Computed values

Within r²SCAN, CoNOPa in #123 is found to have a closest Co–N contact distance of 2.21 Å and a closest Pa–O contact distance of 2.21 Å.

Within r²SCAN, Rb2Pu3AsO12 in P1 is found to have a closest As–O contact distance of 1.80 Å, a closest Pu–O contact distance of 1.88 Å and a closest Rb–O contact distance of 3.03 Å.